Computed values

Holes in Ca2WO5 (P21/c) was studied in r²SCAN + SOC (remark: The holes are so heavy that they may hop rather than move in bands, which the calculation assumes), where its maximum PF/τ at 300 K equals 8.2 ×10¹⁰ W/(m K² s), its maximum PF/τ at 600 K equals 9.5 ×10¹⁰ W/(m K² s) and its maximum PF/τ at 900 K equals 11 ×10¹⁰ W/(m K² s).

Hole transport in orthorhombic AgTiF5 (Immm) was studied in r²SCAN + SOC, where its maximum PF/τ at 300 K equals 27 ×10¹⁰ W/(m K² s), its maximum PF/τ at 600 K equals 33 ×10¹⁰ W/(m K² s) and its maximum PF/τ at 900 K equals 30 ×10¹⁰ W/(m K² s).

Holes in BaGaAlO4 (C2) was studied in HSE06 + SOC, where its maximum PF/τ at 300 K equals 8.3 ×10¹⁰ W/(m K² s), its maximum PF/τ at 600 K equals 12 ×10¹⁰ W/(m K² s) and its maximum PF/τ at 900 K equals 13 ×10¹⁰ W/(m K² s).

Within r²SCAN + SOC, holes in Ba4RhSbO8 (Cmmm) (remark: The undoped crystal's own electrons and holes change the coefficient by 10 μV/K or more up to 10¹⁹ per cm³ at 600 K and up to 10²⁰ at 900 K, and the second set's often at heavier doping and lower temperature too. Those values, of which some even have their sign reversed, hang on the gap, and on giving electrons and holes the same relaxation time. r2SCAN usually makes a gap too narrow. HSE06 gives these bands a gap of 1.84 eV) is found to have a maximum PF/τ at 300 K of 6.9 ×10¹⁰ W/(m K² s), a maximum PF/τ at 600 K of 11 ×10¹⁰ W/(m K² s) and a maximum PF/τ at 900 K of 11 ×10¹⁰ W/(m K² s).

CB electrons in orthorhombic Cu2SiO3 (Imm2) was studied in r²SCAN + SOC (remark: The undoped crystal's own electrons and holes change the coefficient by 10 μV/K or more up to 10¹⁸ per cm³ at 900 K, and the second set's often at heavier doping and lower temperature too. Those values hang on the gap, and on giving electrons and holes the same relaxation time. r2SCAN usually makes a gap too narrow. HSE06 gives these bands a gap of 2.34 eV), where its maximum PF/τ at 300 K equals 3.3 ×10¹⁰ W/(m K² s), its maximum PF/τ at 600 K equals 9.0 ×10¹⁰ W/(m K² s) and its maximum PF/τ at 900 K equals 16 ×10¹⁰ W/(m K² s).

CB electrons in cubic Y2ZnSe4 (Fd-3m) was studied in r²SCAN + SOC (remark: The undoped crystal's own electrons and holes change the coefficient by 10 μV/K or more up to 10¹⁸ per cm³ at 600 K and up to 10¹⁹ at 900 K, and the second set's often at heavier doping and lower temperature too. Those values hang on the gap, and on giving electrons and holes the same relaxation time. r2SCAN usually makes a gap too narrow. HSE06 gives these bands a gap of 0.91 eV), where its maximum PF/τ at 300 K equals 1.8 ×10¹⁰ W/(m K² s), its maximum PF/τ at 600 K equals 5.0 ×10¹⁰ W/(m K² s) and its maximum PF/τ at 900 K equals 9.0 ×10¹⁰ W/(m K² s).

Within r²SCAN + SOC, CB electrons in hexagonal LaSeF (lanthanum fluoroselenide) (P6_3/mmc) is found to have a maximum PF/τ at 300 K of 2.7 ×10¹⁰ W/(m K² s) and a maximum PF/τ at 600 K of 7.3 ×10¹⁰ W/(m K² s).

Within HSE06 + SOC, CB electrons in monoclinic Mg3Nb2O8 (C2/m) is found to have a maximum PF/τ at 300 K of 10 ×10¹⁰ W/(m K² s), a maximum PF/τ at 600 K of 16 ×10¹⁰ W/(m K² s) and a maximum PF/τ at 900 K of 17 ×10¹⁰ W/(m K² s).

Within HSE06 + SOC, hole transport in monoclinic Na5P3O10 (pentasodium triphosphate) (C2/c) (remark: The holes are so heavy that they may hop rather than move in bands, which the calculation assumes) is found to have a maximum PF/τ at 300 K of 9.3 ×10¹⁰ W/(m K² s), a maximum PF/τ at 600 K of 9.9 ×10¹⁰ W/(m K² s) and a maximum PF/τ at 900 K of 8.6 ×10¹⁰ W/(m K² s).

Within r²SCAN + SOC, CB electrons in orthorhombic Li3NbO4 (trilithium niobate) (Pmn2_1) (remark: The electrons are so heavy that they may hop rather than move in bands, which the calculation assumes) is found to have a maximum PF/τ at 300 K of 9.8 ×10¹⁰ W/(m K² s), a maximum PF/τ at 600 K of 13 ×10¹⁰ W/(m K² s) and a maximum PF/τ at 900 K of 11 ×10¹⁰ W/(m K² s).

CB electrons in cubic sodium tetraselenophosphate (I-43m) was studied in r²SCAN + SOC, where its maximum PF/τ at 300 K equals 3.0 ×10¹⁰ W/(m K² s), its maximum PF/τ at 600 K equals 8.2 ×10¹⁰ W/(m K² s) and its maximum PF/τ at 900 K equals 14 ×10¹⁰ W/(m K² s).

CB electrons in trigonal Cs2PdC2 (P-3m1) was studied in r²SCAN + SOC, where its maximum PF/τ at 300 K equals 21 ×10¹⁰ W/(m K² s), its maximum PF/τ at 600 K equals 49 ×10¹⁰ W/(m K² s) and its maximum PF/τ at 900 K equals 70 ×10¹⁰ W/(m K² s).

Within HSE06 + SOC, CB electrons in monoclinic ThSe3 (thorium triselenide) (P2_1/m) is found to have a maximum PF/τ at 300 K of 18 ×10¹⁰ W/(m K² s) and a maximum PF/τ at 900 K of 83 ×10¹⁰ W/(m K² s).

Hole transport in monoclinic Y4N2Se2S (C2/m) was studied in HSE06 + SOC, where its highest power factor normalised by the relaxation time at 600 K with a Seebeck coefficient of magnitude no less than 100 microvolts per K equals 21 ×10¹⁰ W/(m K² s).

Within r²SCAN + SOC, hole transport in orthorhombic ZrOF2 (zirconium oxydifluoride) (Pca2_1) is found to have a highest power factor normalised by the relaxation time at 300 K with a Seebeck coefficient of magnitude no less than 100 microvolts per K of 9.4 ×10¹⁰ W/(m K² s).

Within r²SCAN + SOC, electrons in Mg(H2PO4)2·4H2O (P-1) is found to have a maximum PF/τ at 300 K of 3.0 ×10¹⁰ W/(m K² s), a maximum PF/τ at 600 K of 8.2 ×10¹⁰ W/(m K² s) and a maximum PF/τ at 900 K of 15 ×10¹⁰ W/(m K² s).

Within HSE06 + SOC, holes in GeSe2 (Fdd2) is found to have a maximum PF/τ at 300 K of 7.7 ×10¹⁰ W/(m K² s), a maximum PF/τ at 600 K of 9.8 ×10¹⁰ W/(m K² s) and a maximum PF/τ at 900 K of 12 ×10¹⁰ W/(m K² s).

Within HSE06 + SOC, CB electrons in tetragonal Ca3Al2O6 (C3A) (I4/mmm) is found to have a highest power factor normalised by the relaxation time at 300 K with a Seebeck coefficient of magnitude no less than 100 microvolts per K of 3.7 ×10¹⁰ W/(m K² s).

Hole transport in monoclinic CuGaSeS (Cc) was studied in HSE06 + SOC, where its maximum PF/τ at 300 K equals 13 ×10¹⁰ W/(m K² s), its maximum PF/τ at 600 K equals 42 ×10¹⁰ W/(m K² s) and its maximum PF/τ at 900 K equals 71 ×10¹⁰ W/(m K² s).

Within r²SCAN + SOC, holes in wurtzite AlSb (P63mc) (remark: The undoped crystal's own electrons and holes change the coefficient by 10 μV/K or more up to 10¹⁸ per cm³ at 900 K, and the second set's often at heavier doping and lower temperature too. Those values hang on the gap, and on giving electrons and holes the same relaxation time. r2SCAN usually makes a gap too narrow. HSE06 gives these bands a gap of 1.42 eV) is found to have a maximum PF/τ at 300 K of 3.9 ×10¹⁰ W/(m K² s), a maximum PF/τ at 600 K of 12 ×10¹⁰ W/(m K² s) and a maximum PF/τ at 900 K of 23 ×10¹⁰ W/(m K² s).

CB electrons in monoclinic LaMoO5 (P2_1/c) was studied in r²SCAN + SOC, where its maximum PF/τ at 300 K equals 7.4 ×10¹⁰ W/(m K² s), its maximum PF/τ at 600 K equals 10 ×10¹⁰ W/(m K² s) and its maximum PF/τ at 900 K equals 10 ×10¹⁰ W/(m K² s).

Within HSE06 + SOC, holes in LaCuOSe (P4/nmm) is found to have a highest power factor normalised by the relaxation time at 300 K with a Seebeck coefficient of magnitude no less than 100 microvolts per K of 6.2 ×10¹⁰ W/(m K² s).

Within HSE06 + SOC, hole transport in monoclinic Bi2Te2Se (P2_1/m) is found to have a maximum PF/τ at 300 K of 17 ×10¹⁰ W/(m K² s), a maximum PF/τ at 600 K of 26 ×10¹⁰ W/(m K² s) and a maximum PF/τ at 900 K of 28 ×10¹⁰ W/(m K² s).

Within r²SCAN + SOC, CB electrons in triclinic C3H4LiN7O (P-1) is found to have a maximum PF/τ at 300 K of 5.1 ×10¹⁰ W/(m K² s), a maximum PF/τ at 600 K of 9.2 ×10¹⁰ W/(m K² s) and a maximum PF/τ at 900 K of 12 ×10¹⁰ W/(m K² s).